First-principles data

Co2WAl (P4/mmm) by PET-OMAD-S (machine-learned potential) → wavenumber of the lowest-lying optical phonon at the Brillouin zone centre (negative if imaginary) 145.7 cm⁻¹, directionally averaged linear coefficient of thermal expansion (CTE) at 300 K 8.307 10⁻⁶/K, Grüneisen γ(300 K) 1.812, C_p at 300 K 90.44 J/(mol K), entropy S at T = 298.15 K 103.68 J/(mol K)